Computed values

Q: What does r2SCAN+U give for potassium manganese tungsten oxide (KMnW2O8) (C2/m, no. 12)?
A: The Mn spin moment magnitude (with SOC) is 3.30 Bohr magnetons.

Task: estimate the DFT-HSE06 result for rubidium silver indium fluoride (RbAgInF6) (C2, no. 5).
Answer: theoretical band gap E_g 2.88 eV

Q: What does DFT-HSE06 give for a neutral Al vacancy defect (site 2 of 5) in intermetallic Mo2CoAl9 (P1, no. 1) (36-atom supercell)?
A: The mean density of states in a window of roughly ±0.4 eV centred on E_F is 0.312 states/eV per atom.

Task: estimate the r2SCAN+rVV10 result for 4H SiC(0001)A on Pnnm InS(101).
Answer: work of separation per unit area 2.77 J m⁻², shortest film–substrate distance 2.15 Å and interface dipole barrier -0.370 eV

Task: estimate the DFT-r2SCAN result for CuAsOSe (P21, no. 4).
Answer: shortest As–O bond length 1.79 Å and shortest Cu–Se bond length 2.35 Å

Task: estimate the DFT-r2SCAN result for TiCoPtZn (F-43m).
Answer: average spin moment per Co atom including induced moments 1.2 Bohr magnetons

Task: estimate the DFT-r2SCAN result for intermetallic Nb6NiGa (Pm-3, no. 200).
Answer: Nb magnetic moment 0.13 Bohr magnetons and Ni magnetic moment 0.50 Bohr magnetons

Q: What does DFT-r2SCAN give for EuRu4B4 (I41/acd)?
A: The B NQCC (absolute value) is 0.378 MHz and the highest NQR transition frequency for B is 0.207 MHz.

Q: What does DFT-HSE06 give for Ba4Mn3CmO12 (C2/m)?
A: The magnitude of the largest Cm magnetic moment within an atomic sphere is 5.50 Bohr magnetons and the largest magnitude of the magnetisation integrated over one Mn-centred atomic sphere is 2.60 Bohr magnetons.

Q: What does DFT-r2SCAN give for AuAsO4 (C2/c, no. 15) (evaluated at temperature T = 300 K)?
A: The median v_g (heat carriers, lowest-κ direction) is 1.3 km s⁻¹ and the median lifetime of phonons carrying heat along the worst-conducting direction is 23 ps.

Task: estimate the DFT-r2SCAN result for intermetallic TiNiIr2 (P4/mmm, no. 123).
Answer: CIE 1976 lightness 84, a* coordinate in CIELAB color space -2, color parameter b* -3 and colour coordinate C* (CIELAB) 4

Task: estimate the r2SCAN+rVV10 result for KNa2At3 (I4/mmm, no. 139).
Answer: average K Bader charge 0.79 e, average Na Bader charge 0.87 e and average At Bader charge -0.84 e